According to anisotropic Eliashberg theory in r2SCAN, In4As3S [#121] has an anisotropic Eliashberg Tc with the r2SCAN functional (incl. SOC correction, if any) of 0.4 K. According to anisotropic Eliashberg theory in r2SCAN, YZrB4 [P6/mmm] (spin-orbit: if heavy) has an anisotropic Eliashberg Tc with the r2SCAN functional (incl. SOC correction, if any) of 0.0 K. At the anisotropic Eliashberg theory in r2SCAN level, Nb3Ag [Cmmm] (spin-orbit: if heavy) shows an anisotropic Eliashberg Tc with the r2SCAN functional (incl. SOC correction, if any) of 1.2 K. According to anisotropic Eliashberg theory in r2SCAN, Nb5Mo3 [#229] (spin-orbit: if heavy) has an anisotropic Eliashberg Tc with the r2SCAN functional (incl. SOC correction, if any) of 1.0 K.